scheelite-type YVO4 by HSE06+BSE -> electron–hole binding energy of the lowest direct excitonic state 1.021 eV, energy of the lowest optically active exciton 3.739 eV, n(589 nm) with excitonic effects 2.268 [experimental value: YVO4 (zircon type, I41/amd): refractive index = 1.98 (at 589 nm, synthetic)]
SiH3F (P21/c), +1.5% shear strain between [001] and [010] by HSE06+BSE -> electron–hole binding energy of the lowest direct excitonic state 2.456 eV, energy of the lowest optically active exciton 5.293 eV, n(589 nm) with excitonic effects 1.596
triclinic KPH (P1, #1) by G0W0+BSE -> electron–hole binding energy of the lowest direct excitonic state 0.867 eV, energy of the lowest optically active exciton 2.906 eV, n(589 nm) with excitonic effects 2.019
trigonal ZnAg2C2O6 (P-3, #147) by HSE06+BSE -> electron–hole binding energy of the lowest direct excitonic state 1.029 eV, energy of the lowest optically active exciton 3.199 eV, n(589 nm) with excitonic effects 1.899
tetragonal Rb2MgMnF6 (rubidium magnesium manganese fluoride) (P4/mmm, #123), +1.5% biaxial strain in the (001) plane by HSE06+BSE (remark: not the ground state) -> electron–hole binding energy of the lowest direct excitonic state 2.042 eV, n(589 nm) with excitonic effects 1.468
monoclinic ZnTaVO6 (zinc tantalum vanadium oxide) (Cm, #8) by HSE06+BSE -> electron–hole binding energy of the lowest direct excitonic state 1.107 eV, energy of the lowest optically active exciton 3.442 eV, n(589 nm) with excitonic effects 2.252
orthorhombic BrCl (Cmcm, #63), +1% biaxial strain in the (100) plane by HSE06+BSE -> electron–hole binding energy of the lowest direct excitonic state 1.638 eV, energy of the lowest optically active exciton 2.609 eV
rhombohedral PbB2GeO6 (R-3, #148) by HSE06+BSE -> electron–hole binding energy of the lowest direct excitonic state 0.729 eV, energy of the lowest optically active exciton 5.379 eV, n(589 nm) with excitonic effects 2.072
rhombohedral Na2SrSnBr6 (sodium strontium tin bromide) (R3, #146) by HSE06+BSE -> electron–hole binding energy of the lowest direct excitonic state 0.702 eV, energy of the lowest optically active exciton 3.553 eV, n(589 nm) with excitonic effects 2.200
CH3SnNO (Pnma) by HSE06+BSE -> electron–hole binding energy of the lowest direct excitonic state 2.004 eV, energy of the lowest optically active exciton 4.903 eV, n(589 nm) with excitonic effects 1.855
hexagonal LaFI2 (P63/mmc, #194) by HSE06+BSE (remark: doubtful) -> electron–hole binding energy of the lowest direct excitonic state 0.687 eV, energy of the lowest optically active exciton 3.088 eV, n(589 nm) with excitonic effects 2.224
NaAl2S3I (Cm), on the lattice of AgAl2S3I by HSE06+BSE -> electron–hole binding energy of the lowest direct excitonic state 0.707 eV
orthorhombic BaMgF4 (barium magnesium fluoride) (Cmcm, #63) by HSE06+BSE -> electron–hole binding energy of the lowest direct excitonic state 1.259 eV, energy of the lowest optically active exciton 8.192 eV, n(589 nm) with excitonic effects 1.546 [experimental value: BaMgF4 (Cmc21): refractive index = 1.4508 (single crystal, at 532 nm, least principal value, 298 K)]
monoclinic C7H4BrNO (P21, #4) by HSE06+BSE -> electron–hole binding energy of the lowest direct excitonic state 1.066 eV, energy of the lowest optically active exciton 2.687 eV
KHgN3O6 (R3) by HSE06+BSE -> electron–hole binding energy of the lowest direct excitonic state 2.115 eV, energy of the lowest optically active exciton 2.818 eV
monoclinic C6H5N3OSe (P21, #4), at 6 GPa by HSE06+BSE -> electron–hole binding energy of the lowest direct excitonic state 1.365 eV, energy of the lowest optically active exciton 2.297 eV
C8H6Br4 (P-1) by HSE06+BSE -> electron–hole binding energy of the lowest direct excitonic state 1.264 eV, energy of the lowest optically active exciton 2.806 eV, n(589 nm) with excitonic effects 2.052
triclinic C6H16B2Cl4N2 (P-1, #2), +1.5% biaxial strain in the (001) plane by HSE06+BSE -> electron–hole binding energy of the lowest direct excitonic state 1.730 eV, energy of the lowest optically active exciton 6.150 eV, n(589 nm) with excitonic effects 1.703
monoclinic MgVO2 (magnesium vanadium oxide) (C2/m, #12), +2% uniaxial strain along [100] by HSE06+BSE -> electron–hole binding energy of the lowest direct excitonic state 2.836 eV
SrO2 (Cmcm), -1% uniaxial strain along [100] by HSE06+BSE -> electron–hole binding energy of the lowest direct excitonic state 2.551 eV
tetragonal HfSiO4 (I41/amd, #141), +1.5% uniaxial strain along [001] by HSE06+BSE -> electron–hole binding energy of the lowest direct excitonic state 1.003 eV, energy of the lowest optically active exciton 6.606 eV, n(589 nm) with excitonic effects 2.017
triclinic C12H10Cl2HgN2O4 (P-1, #2) by HSE06+BSE -> electron–hole binding energy of the lowest direct excitonic state 1.481 eV
triclinic N (P-1, #2), +0.75% uniaxial strain along [010] by HSE06+BSE -> electron–hole binding energy of the lowest direct excitonic state 5.921 eV, energy of the lowest optically active exciton 7.551 eV, n(589 nm) with excitonic effects 1.413 [experimental value: unstrained N2 (solid): refractive index = 1.22 (4 K)]
monoclinic LiNb3O8 (lithium niobium oxide) (C2/c, #15) by HSE06+BSE -> electron–hole binding energy of the lowest direct excitonic state 0.510 eV, n(589 nm) with excitonic effects 2.457
rhombohedral CaBr2 (calcium bromide) (R-3m, #166), on the lattice of CaCl2 by HSE06+BSE -> electron–hole binding energy of the lowest direct excitonic state 0.597 eV, energy of the lowest optically active exciton 5.292 eV, n(589 nm) with excitonic effects 2.072
orthorhombic SrCO3 (Imm2, #44) by HSE06+BSE -> electron–hole binding energy of the lowest direct excitonic state 2.824 eV, energy of the lowest optically active exciton 5.894 eV, n(589 nm) with excitonic effects 1.730 [experimental value: SrCO3 (aragonite type, Pnma): refractive index = 1.62 (average over the principal directions)]
triclinic Li2ZnBr2I2 (P1, #1) by HSE06+BSE -> electron–hole binding energy of the lowest direct excitonic state 0.656 eV, energy of the lowest optically active exciton 3.890 eV, n(589 nm) with excitonic effects 2.052
triclinic C6H16O4P2 (P-1, #2) by HSE06+BSE -> electron–hole binding energy of the lowest direct excitonic state 0.984 eV, energy of the lowest optically active exciton 4.407 eV, n(589 nm) with excitonic effects 1.809
orthorhombic C2HgN2O2 (Cmce, #64) by HSE06+BSE -> electron–hole binding energy of the lowest direct excitonic state 1.726 eV, energy of the lowest optically active exciton 4.297 eV, n(589 nm) with excitonic effects 1.910
orthorhombic BiPO4 (Cmcm, #63), at 6 GPa by HSE06+BSE -> electron–hole binding energy of the lowest direct excitonic state 0.485 eV, energy of the lowest optically active exciton 5.024 eV, n(589 nm) with excitonic effects 2.159
monoclinic HfO2 (hafnium oxide) (C2/m, #12), on the lattice of TiO2 by HSE06+BSE -> electron–hole binding energy of the lowest direct excitonic state 0.694 eV, n(589 nm) with excitonic effects 2.058 [experimental value: unstrained HfO2 (phase not stated): refractive index = 2.122 (at 589 nm)]
cubic NaNbF6 (sodium niobium fluoride) (Fm-3m, #225) by G0W0+BSE -> electron–hole binding energy of the lowest direct excitonic state 4.580 eV, energy of the lowest optically active exciton 7.282 eV, n(589 nm) with excitonic effects 1.369